Computed values

Crystal, Symmetry, Theory, Largest lasting moment of a d shell in the paramagnet [μB], Largest instantaneous moment of a d shell [μB]
PdTeO3, C2/m, PBEsol+DMFT, 0.020, 0.821